crystal & space group & system & functional & remark & result \\
\hline
orthorhombic Ga$_{2}$S$_{3}$ & Imm2 & Zn$_\text{Ga}$ defect & r2SCAN with HSE06 band edges & further charges may be stable & zero-phonon line (ZPL) for electron capture at q = 0 1.76 eV; lattice relaxation energy for electron capture by the 0 charge state 0.58 eV; mean phonon energy ħω for electron capture at q = 0 29 meV; lower bound on the Huang–Rhys factor S for electron capture in charge state 0 19.9; classical electron capture barrier for charge state 0 0.60 eV; peak emission energy E$_{em}$ for electron capture at charge 0 (if radiative) 1.18 eV \\
Pt7In & Fm-3m & - & r2SCAN & - & mean Bader atomic volume of platinum 16.2 Å3; mean Bader atomic volume of indium 12.4 Å3 \\
rhombohedral Zn$_{3}$CaCs$_{4}$F$_{12}$ & R-3m & - & r2SCAN & - & Pugh's ratio B/G 2.17; longitudinal elastic wave velocity (v$_{l}$) 4.12 km s⁻¹; S-wave velocity V$_{S}$ 2.20 km s⁻¹; mean sound speed 2.46 km s⁻¹; Debye temperature θ$_{D}$ 284 K; κ$_{min}$ 0.72 W/m·K \\
cubic Ag$_{3}$CuMg$_{4}$Sb$_{4}$ & P-43m & - & r2SCAN & - & E$_{form}$ -0.28 eV per atom \\
orthorhombic BiPd$_{2}$Te & Pbcm & - & r2SCAN & - & unscreened intraband plasma energy 4.19 eV; lowest of the three principal unscreened plasma energies 3.85 eV; lowest bulk plasmon energy 10.73 eV; negative of the ratio of the real to the imaginary part of the permittivity at 633 nm 0.99; solar absorptance at zero transmittance 28 %; light transmittance τ$_{v}$ of a 10 nm layer 30 % \\
tetragonal SnGeSe$_{4}$ & I-4 & 3 + 3 superlattice & GW (G₀W₀@r2SCAN) & - & calculated VBM–CBM gap 2.63 eV \\
monoclinic ZnRhY$_{2}$ & P2$_{1}$/m & - & r2SCAN & - & average Bader charge of Y 1.55 e; average Bader charge of Rh -2.08 e; average Bader charge of Zn -1.02 e \\
B1 YN & - & P$_\text{N}$ defect, in the growth that favours it most & r2SCAN with HSE06 band edges & - & formation energy E$_{f}$ of the defect with charge 0 for a Fermi level at the top of the valence band 2.20 eV \\
ilmenite-type LiAsO$_{3}$ & - & holes & HSE06 + SOC & - & S (300 K, doping 1e+18 cm⁻³) 803 uV/K; S (300 K, doping 1e+19 cm⁻³) 604 uV/K; S (300 K, doping 1e+20 cm⁻³) 407 uV/K; S (300 K, doping 1e+21 cm⁻³) 216 uV/K \\
HfZr3Si8 & Pm & - & HSE06 & - & calculated VBM–CBM gap 0.00 eV \\
Cs3Rb2LiSb2 & R-3m & - & r2SCAN & without LO-TO splitting & maximum zone-center phonon frequency (no LO-TO splitting) 455 1/cm \\
orthorhombic Ga$_{2}$BaSe$_{4}$ & Cccm & V$_\text{Se}$ defect, site 8l at 0.24 0.91 0 & r2SCAN+rVV10 with HSE06 band edges & - & (−1/−2) defect level above the top of the valence band 2.74 eV; (−1/−2) defect level below the bottom of the conduction band 0.07 eV \\